DFT results

[HSE12] Hf4GaO8 [No. 216]: electronic DOS in a window of about ±0.4 eV centered on the Fermi energy = 0.193 states/eV per atom
[HSE06] SrPtSi3 [No. 42]: electronic DOS in a window of about ±0.4 eV centered on the Fermi energy = 0.254 states/eV per atom
[r²SCAN] SnGe3Si [No. 44], Si(Ge)⁰ (site 3 of 6), 30-atom simulation cell: electronic DOS in a window of about ±0.4 eV centered on the Fermi energy = 0.033 states/eV per atom
[HSE06] Ta4Nb3 [No. 191] (remark: doubtful: the k-mesh, or the interpolation on it, may be too coarse): electronic DOS in a window of about ±0.4 eV centered on the Fermi energy = 0.704 states/eV per atom
[HSE03] Hf2Ti2BiSb [No. 107]: electronic DOS in a window of about ±0.4 eV centered on the Fermi energy = 0.535 states/eV per atom
[PBEsol] Hf8Ir4As3P [Cm], on the lattice of Hf8Ni4As3P: electronic DOS in a window of about ±0.4 eV centered on the Fermi energy = 0.585 states/eV per atom
[EV93] ZnMnAsO [No. 99] (remark: doubtful): electronic DOS in a window of about ±0.4 eV centered on the Fermi energy = 0.350 states/eV per atom
[r²SCAN] VGa2 [Fddd]: electronic DOS in a window of about ±0.4 eV centered on the Fermi energy = 0.664 states/eV per atom
[PBEsol] CoNi5S8 [No. 216]: electronic DOS in a window of about ±0.4 eV centered on the Fermi energy = 0.576 states/eV per atom
[PBEsol] Sr3AgPd2Zn3Ga3 [No. 8] (remark: doubtful: it relaxed to a cell whose proportions differ from the given one's by over 8%): electronic DOS in a window of about ±0.4 eV centered on the Fermi energy = 0.484 states/eV per atom, GH = 18.38 GPa, VRH Young's modulus = 49.62 GPa, maximum phonon frequency at Γ (simulation cell) = 220.1 cm⁻¹, mixing energy relative to SrPdZnGa and SrAgZnGa in the R3m structure = 5.861 meV/atom, polycrystalline Poisson's ratio ν (Hill average) = 0.350
[r²SCAN] Ge2BiGaTe5 [No. 160], Vac(Bi)⁰, 36-atom simulation cell (remark: doubtful): electronic DOS in a window of about ±0.4 eV centered on the Fermi energy = 0.414 states/eV per atom
[rMS-RPBEl] In3GeO6 [No. 36]: electronic DOS in a window of about ±0.4 eV centered on the Fermi energy = 0.108 states/eV per atom
[PBEsol] Rh2InSn3 [Fmm2]: electronic DOS in a window of about ±0.4 eV centered on the Fermi energy = 0.443 states/eV per atom, GH = 55.82 GPa, VRH Young's modulus = 145.8 GPa, maximum phonon frequency at Γ (simulation cell) = 232.0 cm⁻¹, mixing energy relative to RhSn2 and RhIn2 in the I4/mcm structure = -5.800 meV/atom, polycrystalline Poisson's ratio ν (Hill average) = 0.306
[HSE06] YAg2Si2 [No. 69]: electronic DOS in a window of about ±0.4 eV centered on the Fermi energy = 0.178 states/eV per atom
[r²SCAN+D3(BJ)-ATM] TiTaSe [No. 129]: electronic DOS in a window of about ±0.4 eV centered on the Fermi energy = 0.554 states/eV per atom
[HISS] Mo2PtAl9 [No. 146]: electronic DOS in a window of about ±0.4 eV centered on the Fermi energy = 0.288 states/eV per atom